r2SCAN+U run on CaCu3MnRu3O12 (R-3) finished: resistivity–mean free path product along the worst axis = 46.5 ×10⁻¹⁶ Ω m², transport spin polarization = 100 %
r2SCAN+rVV10 and r2SCAN run on Ca₄P₂Te (I4̄2d) finished: max. thickness-shear k² = 2.3 %, maximum e_31,f of a clamped film = 0.38 C/m2, maximum energy harvesting figure of merit = 0.98 GPa
r2SCAN run on TiTa₄Nb₅ (P4/mmm) finished: density of states at the Fermi level = 1.33 per eV per atom
r2SCAN with HSE06's shift run on amorphous BAlZnOx (B:Al:Zn = 50:25:25) (remark: a learned potential made the glass) finished: calculated Tauc gap energy E_T = 5.267 eV, index of refraction at 633 nm = 1.621
r2SCAN run on Na₂MgSiO₄ (Pc) (remark: signs depend on the cell's orientation) finished: piezoelectric stress constant (e31) = 0.03 C/m2, piezoelectric stress constant (e32) = -0.07 C/m2, piezoelectric stress constant (e33) = 0.01 C/m2, piezoelectric stress constant (e35) = 0.33 C/m2
HSE12s run on YVO₄ (P2/c) finished: calculated band-gap energy = 4.10 eV; vs experiment: YVO4 (I41/amd): band gap 3.7 eV (host lattice of activated phosphor)
r2SCAN with HSE06 band edges run on Sc(TeO₃)F (Pnna), Te_Sc defect, defect at 4d (0.07, 0.25, 0.25), synthesis conditions under which it forms most readily (remark: further charges may be stable) finished: midgap formation energy = 2.04 eV
r2SCAN run on SrMg₂Zn₉ (R3̄m) finished: number of electrons in occupied 3d states per Zn atom = 10, occupied Zn 3d band centre relative to E_F = -7.85 eV
r2SCAN+U+rVV10 run on Ca₂CuO₂Br₂ (I4/mmm) finished: mean Ca Bader volume = 12.6 Å^3, mean Cu Bader volume = 9.3 Å^3, mean O Bader volume = 12.1 Å^3, mean Br Bader volume = 34.2 Å^3
r2SCAN + SOC run on P-phase Cu₂MoS₄, hole transport (remark: The undoped crystal's own electrons and holes change the coefficient by 10 μV/K or more up to 10¹⁸ per cm³ at 900 K, and the second set's often at heavier doping and lower temperature too. Those values hang on the gap, and on giving electrons and holes the same relaxation time. r2SCAN usually makes a gap too narrow. HSE06 gives these bands a gap of 1.82 eV) finished: absolute Seebeck coefficient S(T = 600 K) at doping level N = 1e+18 cm⁻³ = 716 uV/K, absolute Seebeck coefficient S(T = 600 K) at doping level N = 1e+19 cm⁻³ = 518 uV/K, absolute Seebeck coefficient S(T = 600 K) at doping level N = 1e+20 cm⁻³ = 324 uV/K, absolute Seebeck coefficient S(T = 600 K) at doping level N = 1e+21 cm⁻³ = 149 uV/K
r2SCAN+U run on InCrTaO₆ (P4₂nm) finished: pressure derivative of the band gap = 3.0 meV/GPa, calculated dE_g/d ln V = -0.67 eV, calculated a_V (lowest direct gap) = -0.82 eV, d ln μ/d ln V of the magnetic moment μ = 0.98, incompressibility K = 226 GPa
r2SCAN run on MgBeSn₂As₄ (I4̄) finished: formation energy = -0.32 eV/atom